DFT results

crystal	space group	system	method	remark	result
Sc4CoNi3	P4/mmm, #123	-	r2SCAN	-	Sc 3d partial density of states at the Fermi level per eV per Sc atom 0.41; Co 3d partial density of states at the Fermi level per eV per Co atom 0.21; Ni 3d partial density of states at the Fermi level per eV per Ni atom 0.36
Sc4InGeC2	P-6m2	-	r2SCAN-L	-	enthalpy of formation -0.7 eV atom⁻¹
LaBS3	Pna21, #33	-	r2SCAN	-	optical permittivity ε_opt 5.92; ε_ionic 8.24; real part of the refractive index 2.43; optical birefringence 0.114; normal-incidence reflectivity from ε∞ 0.174; high-frequency polarizability α∞ 15.8 Å³ per formula unit
Mn2CuSb3	P-4m2, #115	-	r2SCAN	-	Mn 3d partial density of states at the Fermi level per eV per Mn atom 0.62; Cu 3d partial density of states at the Fermi level per eV per Cu atom 0.13; Sb 5s partial density of states at the Fermi level per eV per Sb atom 0.038; Sb 5p partial density of states at the Fermi level per eV per Sb atom 0.40
pyrite-type SiN2	-	copper-for-silicon substitution, 1 in 8	BLYP	-	cell spin magnetic moment 1 μ_B; largest atomic spin magnetic moment 0.376 μ_B
HfZrFeSi2	C2/m, #12	-	r2SCAN	-	mean atomic volume 16 Å3/atom
FeS2O6	P-1, #2	-	r2SCAN+U	without LO-TO splitting	top zone-centre optical mode 1222 1/cm
Re3As7	Im-3m	-	r2SCAN	-	ratio of absorption cross-section to particle volume for a small sphere suspended in water at wavelengths of 400 to 700 nm 4.7 μm²/μm³; ratio of absorption cross-section to particle volume for a small sphere suspended in water at wavelengths of 700 to 1350 nm 1.2 μm²/μm³
BaGeO3	P212121	As on Ge's site, in the growth that favours it most	r2SCAN with HSE06 band edges	-	E_form at the VBM (q = +1) -2.41 eV; E_form at the VBM (q = -1) 5.13 eV
Mg2HfPt3	P-3m1, #164	-	r2SCAN	-	imaginary part of the dielectric constant due to interband transitions at 0.5 eV 121; imaginary part of the dielectric constant due to interband transitions at 0.75 eV 53; imaginary part of the dielectric constant due to interband transitions at 1 eV 25; imaginary part of the dielectric constant due to interband transitions at 1.25 eV 13; imaginary part of the dielectric constant due to interband transitions at 1.5 eV 8.9; imaginary part of the dielectric constant due to interband transitions at 2 eV 7.3
Y3Si6N11	P4bm	-	GW (G0W0 from r2SCAN)	-	calculated minimum direct energy gap 4.86 eV; VBM quasiparticle weight Z 0.79; quasiparticle residue at the bottom of the conduction band 0.82; calculated energy gap including spin-orbit interaction 4.80 eV; calculated smallest same-k valence-to-conduction gap with SOC 4.86 eV
WPd6Al	P4/mmm	-	r2SCAN	-	fractional change in magnetic moment per fractional change in volume 11.0; modulus of hydrostatic compression 206 GPa